{"formula": "Al2WO6", "sg": "P-31m", "xc": "WC", "unit cell volume (Z = 1) [Å³]": 84.72}
{"formula": "Pb₂Hg₃SeTe₄", "sg": "No. 44", "xc": "PBEsol", "unit-cell volume (Z = 2) [Å³]": 698.6, "volume per atom [Å³]": 34.93}
{"formula": "Ag2Hg2Cl3Br", "sg": "Pmm2", "xc": "MACE-MPA-0 (machine-learned potential)", "remark": "doubtful: it relaxed to a cell whose proportions differ from the given one's by over 8%", "cell volume V [Å³]": 235.9, "number of formula units Z": 1, "volume per atom [Å³]": 29.48}
{"formula": "Mg₃In₂Se₆", "sg": "No. 12", "xc": "r2SCAN", "unit cell volume (22 atoms) [Å³]": 515.0}
{"formula": "Mn₃Zn", "sg": "No. 123", "xc": "r2SCAN", "unit-cell volume [Å³]": 58.00, "number of formula units Z": 1}
{"formula": "NbV5", "sg": "Cmmm", "xc": "PBEsol", "unit cell volume [Å³]": 165.0, "number of formula units Z": 2}
{"formula": "MgGaAlSe₄", "sg": "No. 82", "xc": "r2SCAN", "volume of the unit cell (Z = 2) [Å³]": 358.7}
{"formula": "Ti8O2N3", "sg": "C2/m", "xc": "r2SCAN", "unit cell volume (Z = 2) [Å³]": 297.7}
{"formula": "(NH₄)₂Rb₃Al₄TaF₂₂", "sg": "No. 1", "xc": "HSE06", "conventional cell volume [Å³]": 505.6, "number of atoms in the cell": 40}
{"formula": "Zn2ScAsO6", "sg": "C2/c", "xc": "r2SCAN", "cell volume [Å³]": 441.2, "number of atoms in the cell": 40}
{"formula": "Te₄O₉", "sg": "No. 148", "xc": "r2SCAN+rVV10", "cell volume (hexagonal axes) [Å³]": 1089, "number of atoms in the cell": 78, "volume per atom [Å³]": 13.96}
{"formula": "Li₂RaZn₂Ge₂", "sg": "No. 166", "xc": "r2SCAN", "unit-cell volume (hexagonal axes, Z = 3) [Å³]": 447.7}
{"formula": "SnSiO₄", "sg": "No. 88", "xc": "PBEsol", "unit-cell volume [Å³]": 234.4, "number of formula units Z": 4}
{"formula": "C₆H₆IP", "sg": "No. 11", "xc": "optB88-vdW", "cell volume [Å³]": 361.1, "number of atoms in the cell": 28, "volume per atom [Å³]": 12.90}
{"formula": "hexagonal ReB₂", "xc": "vdW-DF-cx", "cell volume V (Z = 2) [Å³]": 54.54}
{"formula": "In₂BiSb", "sg": "No. 99", "xc": "HSE06", "volume of the conventional unit cell (Z = 1) [Å³]": 119.2}
{"formula": "Ba2MgCd3Ge4", "sg": "C222", "xc": "LDA", "volume of the conventional unit cell (20 atoms) [Å³]": 465.5}
{"formula": "rhombohedral Sb", "sg": "R-3m", "xc": "SevenNet-l3i5 (machine-learned potential)", "cell volume (hexagonal axes, 6 atoms) [Å³]": 192.5}
{"formula": "β-GaS", "sg": "P63/mmc", "xc": "revPBE+D3(BJ)", "cell volume (8 atoms) [Å³]": 166.2, "volume per atom [Å³]": 20.78}
{"formula": "VMnGaC", "sg": "No. 187", "xc": "PBEsol", "cell volume V [Å³]": 89.38, "number of atoms in the cell": 8, "volume per atom [Å³]": 11.17}
{"formula": "ZrRuRhGa", "sg": "No. 216", "xc": "WC", "unit-cell volume [Å³]": 243.8, "number of atoms in the cell": 16, "volume per atom [Å³]": 15.24}
{"formula": "SrRhPd₂Ga₄", "sg": "No. 166", "xc": "r2SCAN", "volume of the unit cell (hexagonal axes, 24 atoms) [Å³]": 441.4, "volume per atom [Å³]": 18.39}
{"formula": "Zr₄PtAg", "sg": "No. 123", "xc": "r2SCAN", "cell volume V (6 atoms) [Å³]": 124.1, "volume per atom [Å³]": 20.68}
{"formula": "Mg₂Zn₂Sn₃HgTe₈", "sg": "No. 5", "xc": "PBEsol", "volume of the unit cell [Å³]": 1151, "number of formula units Z": 2}
{"formula": "InGa₂AlSb₄", "sg": "No. 160", "xc": "MACE-MPA-0 (machine-learned potential)", "cell volume V (hexagonal axes) [Å³]": 751.9, "number of atoms in the cell": 24}
{"formula": "rutile PdO₂", "xc": "r2SCAN", "unit cell volume (Z = 2) [Å³]": 64.26}
{"formula": "CaCu₉In₂", "sg": "No. 127", "xc": "r2SCAN", "cell volume V (Z = 2) [Å³]": 349.2}
{"formula": "LaGaSe2", "sg": "Pmn21", "xc": "TPSS", "unit cell volume (8 atoms) [Å³]": 199.5}
{"formula": "VNiP", "sg": "No. 62", "xc": "r2SCAN", "volume of the unit cell [Å³]": 139.9, "number of atoms in the cell": 12, "volume per atom [Å³]": 11.66}
{"formula": "SnGe₂SiO₈", "sg": "No. 156", "xc": "rigid-ion Morse (force field)", "cell volume [Å³]": 259.6, "number of formula units Z": 1}
{"formula": "KScHf₂O₆", "sg": "No. 38", "xc": "PET-OMAD-S+D3(BJ) (machine-learned potential)", "conventional cell volume [Å³]": 266.7, "number of atoms in the cell": 20}
{"formula": "corundum-type Ti₂O₃", "sg": "No. 167", "xc": "r2SCAN+D3(BJ)-ATM", "conventional cell volume (hexagonal axes) [Å³]": 307.4, "number of atoms in the cell": 30, "volume per atom [Å³]": 10.25}